Calculated properties

We ran PET-OMat-S (machine-learned potential) on monoclinic Pd$_{8}$Zn$_{2}$P in #12 and found that its conventional cell volume (22 atoms) is 332.2 Å³.
We ran SevenNet-0 (machine-learned potential) on VCr2CoRh4 in I4/mmm and found that its unit cell volume (16 atoms) is 212.2 Å³ and its volume per atom is 13.26 Å³.
When CaC2-II in C2/c is calculated with PET-OMAD-S+D3(BJ) (machine-learned potential), the conventional cell volume is 180.7 Å³ and the number of atoms in the cell is 12.
When tetragonal LuSc$_{3}$Nb$_{4}$Si$_{4}$ in #107 is calculated with PET-MAD-S 1.6 (machine-learned potential), the unit cell volume (Z = 2) is 451.0 Å³ and the volume per atom is 18.79 Å³.
When orthorhombic WCoSi in #40 is calculated with r2SCAN, the cell volume (24 atoms) is 287.8 Å³.
When cubic PtAg$_{3}$ in #221 is calculated with PBEsol, the conventional cell volume (4 atoms) is 64.50 Å³.
We ran PBEsol on orthorhombic Y$_{2}$InN$_{3}$ in #71 and found that its unit cell volume (Z = 2) is 165.2 Å³.
We ran MACE-MPA-0 (machine-learned potential) on Fe5CoRh2 in I4/mmm and found that its volume of the conventional unit cell (16 atoms) is 204.7 Å³.